Simulation summary

Q: What does r2SCAN+rVV10 give for C38H32F2N2Si2 (P-1)?
A: The mean N Bader volume is 13.3 Å³, the mean H Bader volume is 6.7 Å³, the mean Si Bader volume is 4.2 Å³, the mean C Bader volume is 11.5 Å³ and the mean F Bader volume is 17.9 Å³.

Q: What does r2SCAN+rVV10 give for Ac2GeCl2 (P-3m1)?
A: The m*_DOS (electrons) is 1.0 m0, the effective density of states in the conduction band at room temperature is 2.5e+19 per cm³, the CB1–CB2 separation is 2.05 eV, the hole effective mass is 1.8 m0, the density of states effective mass of holes is 6.7 m0 and the effective DOS Nv (T = 300 K) is 4.4e+20 per cm³.